Compound  Space group  Case  Functional  Result
YNiPt  P-62m  -  r²SCAN  perceptual lightness L* 80; CIE 1976 a* coordinate -1; color parameter b* 0.00; C* 1
PoTeSe4  P2/m  +5.4% [100]/[010] shear strain  PET-MAD-S 1.6+D3(BJ) (machine-learned potential)  lowest optical-branch frequency at the BZ center (negative for an imaginary mode) 19.42 1/cm
mercury indium zirconium iodide HgInZrI6  P312  -  r2SCAN+rVV10  E_above_hull 105 meV/atom; cohesive energy (E_coh) 2.69 eV per atom; D_calc 4.89 g/cm^3; formation energy E_f calculated with spin–orbit coupling (SOC) -0.662 eV per atom
cesium platinum selenide CsPt2Se3  R-3m  -  r2SCAN+rVV10  slope of ω(P) for the highest-energy phonon 3.0 cm-1/GPa; mode Grüneisen parameter γ of the highest optical phonon 0.37; smallest Gruneisen parameter of phonon modes at 50 cm-1 and above -0.1; K_0 29 GPa